Calculated properties

NiPNO5 (Pmn21); r²SCAN+U+rVV10; number of electrons in occupied 2p states per O atom 4.7; barycentre of the filled part of the O 2p band referenced to the valence band edge Ev -3.72 eV
Ag2Te2Se3 (P-1, #2); r²SCAN+rVV10; number of electrons in occupied 4d states per Ag atom 9.8; centre of gravity of the occupied Ag 4d states with respect to the Fermi energy -4.38 eV; number of electrons in occupied 5s states per Te atom 1.9; centre of gravity of the occupied Te 5s states with respect to the Fermi energy -11.39 eV; number of electrons in occupied 5p states per Te atom 3.8; centre of gravity of the occupied Te 5p states with respect to the Fermi energy -3.41 eV
hafnium copper silicide (Hf3Cu4Si4) (Immm, #71); r²SCAN; number of electrons in occupied 5d states per Hf atom 3.3; centre of gravity of the occupied Hf 5d states with respect to the Fermi energy -3.18 eV; number of electrons in occupied 3d states per Cu atom 9.7; centre of gravity of the occupied Cu 3d states with respect to the Fermi energy -4.43 eV; number of electrons in occupied 3p states per Si atom 3.2; centre of gravity of the occupied Si 3p states with respect to the Fermi energy -4.28 eV
barium bismuth fluoride (BaBi2F12) (P1, #1); r²SCAN+rVV10; number of electrons in occupied 2p states per F atom 5.6; barycentre of the filled part of the F 2p band referenced to the valence band edge Ev -1.26 eV
zirconium aluminum carbide (Zr3Al4C6) (R-3m, #166); r²SCAN; number of electrons in occupied 4d states per Zr atom 2.7; number of electrons in occupied 3p states per Al atom 1.5; number of electrons in occupied 2p states per C atom 3.6; centre of gravity of the occupied C 2p states with respect to the Fermi energy -2.68 eV
β-MgPd3 (Pm-3m, #221); r²SCAN; number of electrons in occupied 4d states per Pd atom 9.5; centre of gravity of the occupied Pd 4d states with respect to the Fermi energy -2.58 eV
V10Mn intermetallic (C2/m, #12); r²SCAN; number of electrons in occupied 3d states per V atom 4.0; centre of gravity of the occupied V 3d states with respect to the Fermi energy -1.43 eV; number of electrons in occupied 3d states per Mn atom 5.8; centre of gravity of the occupied Mn 3d states with respect to the Fermi energy -2.10 eV
C13H16F3NO (P-1); r²SCAN+rVV10; number of electrons in occupied 2p states per N atom 3.8; barycentre of the filled part of the N 2p band referenced to the valence band edge Ev -5.31 eV; number of electrons in occupied 2p states per F atom 5.2; barycentre of the filled part of the F 2p band referenced to the valence band edge Ev -5.70 eV
cesium calcium copper fluoride (Cs3CaCu2F9) (C2, #5); r²SCAN+U; number of electrons in occupied 5p states per Cs atom 5.9; barycentre of the filled part of the Cs 5p band referenced to the valence band edge Ev -4.95 eV; number of electrons in occupied 3d states per Cu atom 9.1; barycentre of the filled part of the Cu 3d band referenced to the valence band edge Ev -2.52 eV; number of electrons in occupied 2p states per F atom 5.8; barycentre of the filled part of the F 2p band referenced to the valence band edge Ev -1.92 eV
Cr2RhPt intermetallic (Pmm2, #25); r²SCAN; number of electrons in occupied 3d states per Cr atom 4.9; centre of gravity of the occupied Cr 3d states with respect to the Fermi energy -2.09 eV; number of electrons in occupied 4d states per Rh atom 8.3; centre of gravity of the occupied Rh 4d states with respect to the Fermi energy -2.77 eV; number of electrons in occupied 5d states per Pt atom 8.9; centre of gravity of the occupied Pt 5d states with respect to the Fermi energy -4.14 eV
magnesium palladium antimonide (MgPd7Sb2) (I4/mmm, #139); r²SCAN; number of electrons in occupied 4d states per Pd atom 9.4; centre of gravity of the occupied Pd 4d states with respect to the Fermi energy -2.93 eV; number of electrons in occupied 5s states per Sb atom 1.6; centre of gravity of the occupied Sb 5s states with respect to the Fermi energy -10.16 eV; number of electrons in occupied 5p states per Sb atom 3.2; centre of gravity of the occupied Sb 5p states with respect to the Fermi energy -4.17 eV
YHf2Ga4 intermetallic (I4/mmm, #139); r²SCAN; number of electrons in occupied 4d states per Y atom 2.1; centre of gravity of the occupied Y 4d states with respect to the Fermi energy -1.92 eV; number of electrons in occupied 5d states per Hf atom 3.1; centre of gravity of the occupied Hf 5d states with respect to the Fermi energy -2.02 eV; number of electrons in occupied 4s states per Ga atom 1.0; centre of gravity of the occupied Ga 4s states with respect to the Fermi energy -6.72 eV